According to r²SCAN+U, Ni₃PtO₂(BO₃)₂ in C2/m has an n-type DOS effective mass of 16 m₀, a CB effective density of states at 300 K of 1.7e+21 cm^-3, a separation between the lowest conduction band and the next one of the same spin of 0.00 eV, an effective mass of a hole (m*h) of 6.7 m₀, a hole density-of-states effective mass of 10 m₀ and a Nv at 300 K of 8.3e+20 cm^-3. According to r²SCAN+rVV10 and r²SCAN, Cd2Zn2TeSe3 in C2 (remark: signs depend on the cell's orientation) has a piezoelectric matrix element e34 (stress-charge form) of -0.09 C/m2 and a piezoelectric matrix element e36 (stress-charge form) of -0.07 C/m2. At the rMS-RPBEl level, Fe₃MnSi₄ in R3 shows an electronic DOS in a window of about ±0.2 eV centered on the Fermi energy of 0.736 states/eV per atom, a degree of spin polarisation around EF of -1.13 % and a highest spin moment of any atom of 2.009 Bohr magnetons. According to DFT-r2SCAN, Ba₂RhAgGa in P4/nmm has a Ba 5d PDOS at EF (states/eV/Ba atom) of 0.63, a Rh 4d PDOS at EF (states/eV/Rh atom) of 0.25, an Ag 4d PDOS at EF (states/eV/Ag atom) of 0.016, a Ga 4s PDOS at EF (states/eV/Ga atom) of 0.059 and a Ga 4p PDOS at EF (states/eV/Ga atom) of 0.34. At the r²SCAN + SOC level, beta-MgAgSb in P4/nmm (remark: The undoped crystal's own electrons and holes change the coefficient by 10 μV/K or more up to 10²¹ per cm³ at 300 K, up to 10²¹ at 600 K and up to 10²¹ at 900 K, and the second set's often at heavier doping and lower temperature too. Those values hang on the overlap, and on giving electrons and holes the same relaxation time. r2SCAN can close a real gap. HSE06 gives these bands no gap) shows an intrinsic a-axis conductivity per unit relaxation time (σa/τ) at T = 300 K of 91 ×10¹⁸ per Ω m s, an intrinsic a-axis conductivity per unit relaxation time (σa/τ) at T = 600 K of 93 ×10¹⁸ per Ω m s, an intrinsic a-axis conductivity per unit relaxation time (σa/τ) at T = 900 K of 96 ×10¹⁸ per Ω m s, an intrinsic c-axis conductivity normalised by the relaxation time τ at 300 K of 71 ×10¹⁸ per Ω m s, an intrinsic c-axis conductivity normalised by the relaxation time τ at 600 K of 72 ×10¹⁸ per Ω m s and an intrinsic c-axis conductivity normalised by the relaxation time τ at 900 K of 74 ×10¹⁸ per Ω m s. According to DFT-r2SCAN, LiCeZnAs2 in P3m1 has a volume per atom of 21.7 Å3/atom. According to r²SCAN+U, RbCaNpBr₆ in P3̄1c has a Np-projected spin moment magnitude from a calculation with spin-orbit coupling of 3.65 Bohr magnetons and a spin contribution to the total magnetic moment with SOC of 3.88 μB per formula unit. At the DFT-r2SCAN level, ScPd₁₄In in P4/mmm shows a Sc 3d PDOS at EF (states/eV/Sc atom) of 0.15, a Pd 4d PDOS at EF (states/eV/Pd atom) of 0.98, an In 5s PDOS at EF (states/eV/In atom) of 0.086 and an In 5p PDOS at EF (states/eV/In atom) of 0.20. At the DFT-PBEsol level, ScCu2O4 in I41/a (on the lattice of GdCu2O4) shows an average nearest-neighbour interatomic distance of 1.956 Å and an average Sc-site bond length (8 nearest neighbors) of 2.338 Å. According to r²SCAN+rVV10, CsTlZnI₄ in P2₁/m has a computed bandgap energy of 3.60 eV. According to r²SCAN+rVV10, orthorhombic Pt₂Ge₃(100)/tetragonal Pr₂O₂Te(101) (remark: this method failed a lab check: work of separation) has an interfacial work of separation of 1.19 J/m². At the DFT-r2SCAN level, Sc₈Au₂C₃N₃ in P3̄m1 shows a L* (CIELAB colour) of 75, an a* (CIELAB colour) of -1, a CIE b* of 16 and a C*ab of 16. At the DFT-PBEsol level, a lithium dopant on a germanium site (LiGe) (site 3 of 5) in SnGe₅S₃Te₃ in P1 (1 in 10) shows a substitution energy E_sub of -1.60 eV. At the DFT-r2SCAN level, C49-TiSi2 on ZnSe(001) shows a γ_int of -0.09 J/m². At the r²SCAN+U level, Rb₂U₃NbO₁₂ in C2/m shows a hull distance of 44 meV per atom and a crystallographic density Dx of 5.85 g cm⁻³. According to r²SCAN+rVV10 with HSE06 band edges, interstitial Mg in Mg2BrCl3 in R-3m (remark: further charges may be stable) has a ZPL energy for hole capture by the +1 charge state of 5.03 eV, a relaxation energy for hole capture in charge state +1 of 1.00 eV, an average phonon energy for hole capture in charge state +1 of 29 meV, a Huang–Rhys factor (lower bound) for hole capture in the +1 charge state of 35.0, a classical energy barrier for hole capture by multiphonon emission at charge +1 of 4.05 eV and a free-to-bound emission peak (radiative hole capture, initial q = +1) of 4.03 eV.